- MgCd2Te3 (#44): r²SCAN magnetic moment per formula unit 0.00 μB
- Ti5B4C3 (#164): r²SCAN magnetic moment per formula unit 0.00 μB
- Na15AgPt8H16F64 (#5): r²SCAN magnetic moment per formula unit 0.00 μB
- Na4In3AlTe8 (P-42m): r2SCAN+rVV10 magnetic moment per formula unit 0.00 μB
- Cs2Te2 (#64): r2SCAN+rVV10 magnetic moment per formula unit 0.00 μB
- LuGa2 (#191): PBEsol magnetic moment per formula unit 0.00 μB
- In2O3 (#148): r²SCAN magnetic moment per formula unit 0.00 μB
- BeThO3 (#221): HSE06 magnetic moment per formula unit 0.00 μB
- NbS2ICl (#2): r2SCAN+rVV10 magnetic moment per formula unit 0.00 μB
- NpV2PoO8 (#44): r²SCAN magnetic moment per formula unit 5.00 μB
- NaLuCdTe3 (#63): r2SCAN+rVV10 magnetic moment per formula unit 0.00 μB
- Tm11Sb2Te20 (#10): r2SCAN+rVV10 (remark: 4f moments left out) magnetic moment per formula unit 0.00 μB
- MgNiO2 (R-3m): r²SCAN magnetic moment per formula unit 0.00 μB
- Ba3Fe2O5 (Immm): r²SCAN magnetic moment per formula unit 0.00 μB
- CaSnSe2 (#166): r2SCAN+rVV10 magnetic moment per formula unit 0.00 μB
- Sr2FeNbO6 (#123): PBEsol (remark: other calculations of this phase find no net moment) magnetic moment per formula unit 3.24 μB
- BaAl2Ge2 (I4/mmm): r²SCAN magnetic moment per formula unit 0.00 μB
- LiPd2Sb2 (C2/m): r²SCAN magnetic moment per formula unit 0.00 μB
- ScSbNi2O6 (#146): PBEsol+SOC (remark: not the ground state) magnetic moment per formula unit 3.99 μB
- NbCrC2 (P4/mmm): AM05 (remark: another spin order may be lower) magnetic moment per formula unit 1.76 μB
- Ti2Pd5Pt5 (#12): r²SCAN magnetic moment per formula unit 0.00 μB
- Y3Ni13B2 (#191): r²SCAN (remark: the magnetic order is undecided) magnetic moment per formula unit 0.00 μB
- Fe7B3 (P63mc): r²SCAN magnetic moment per formula unit 16.14 μB
- Rh5PdPt6 (#71): r²SCAN magnetic moment per formula unit 6.17 μB